Computed values

Crystal & Symmetry & Case & Theory & Result \\
\hline
tetragonal Ga2S2Te & I41md, No. 109 & +3% uniaxial deformation along [100], cell otherwise fixed & r²SCAN & lowest optical phonon at the zone centre (negative if imaginary) 49.93 cm⁻¹; mean electronic relative permittivity 5.712; long-wavelength refractive index (mean over directions) 2.390 \\
trigonal Ca3Cu2Zn2P4 & P-3m1, No. 164 & uniaxial strain ε = -4.5% along [0001] & GGA-PBEsol & lowest optical phonon at the zone centre (negative if imaginary) 60.79 cm⁻¹ \\
orthorhombic CdZnTe2 & Pmm2, No. 25 & (001) in-plane biaxial strain of -2% & PET-OMat-S (machine-learned potential) & lowest optical phonon at the zone centre (negative if imaginary) 27.92 cm⁻¹ \\
orthorhombic Al3B2As5 & Imm2, No. 44 & +3% biaxial strain parallel to (100), zero out-of-plane strain & r²SCAN & lowest optical phonon at the zone centre (negative if imaginary) 85.42 cm⁻¹ \\